DFT results

formula & space group & method & volume scaling exponent of the magnetic moment & bulk modulus under hydrostatic loading [GPa] \\
\hline
ScFe$_{4}$B & P6/mmm & r²SCAN & 0.79 & 161 \\
TiMnGaC & P-3m1 & r²SCAN & 0.91 & 150 \\
Y$_{4}$Fe$_{4}$Al & C2/m & r²SCAN & 0.96 & 66.5 \\
Sc$_{2}$Co$_{3}$Ir & R-3m & r²SCAN & 0.94 & 159 \\
MnCo₂AuN & P4/mmm & r²SCAN & 0.66 & 186 \\
NbCo$_{2}$Rh & P4/mmm & r²SCAN & 2.03 & 206 \\
PaOICl & R3m & r2SCAN+rVV10 & 0.06 & 30.9 \\
FePt$_{8}$ & I4/mmm & r²SCAN & 0.91 & 260 \\
Y$_{5}$Te & P4/mmm & r²SCAN & 0.82 & 46.4 \\
ordered SrIn$_{0.2}$Ga$_{0.8}$ & P4/mmm & r²SCAN & 5.14 & 28.5 \\
GdMgAu & P-62m & r²SCAN & 0.05 & 73.3 \\
Ba8Mg2Au & C2/m & r²SCAN & 0.77 & 12.7 \\
Y$_{7}$Cu$_{2}$Te$_{2}$ & Imm2 & r²SCAN & -0.35 & 60.1 \\
VCuZn2 & P4/mmm & r²SCAN & 2.01 & 124 \\
Ti6CoSn2 & P-62m & r²SCAN & 3.07 & 118 \\
Sc2IrAl3 & P63/mmc & r²SCAN & 1.07 & 129 \\